Calculated properties

We ran r2SCAN+rVV10 with HSE06 band edges on substitutional Sb on the Se site (SbSe) in monoclinic indium(II) selenide in C2/m, No. 12 (remark: further charges may be stable) and found that its E_ZPL (electron capture, initial charge 0) is 1.35 eV, its relaxation energy for electron capture in charge state 0 is 0.31 eV, its ⟨ħω⟩ (e⁻ capture, initial q = 0) is 17 meV, its Huang–Rhys factor (lower bound) for electron capture in the 0 charge state is 18.1, its classical barrier height Eb for radiationless electron capture at defect charge 0 is 0.89 eV and its emission peak energy for radiative electron capture in charge state 0 is 1.05 eV.
We ran r2SCAN+rVV10 on C₁₄H₂₀Se₄ in P2₁/c, No. 14 and found that its mean Bader basin volume V_Bader of C is 10.2 Å^3, its mean Bader basin volume V_Bader of H is 6.6 Å^3 and its mean Bader basin volume V_Bader of Se is 28.9 Å^3.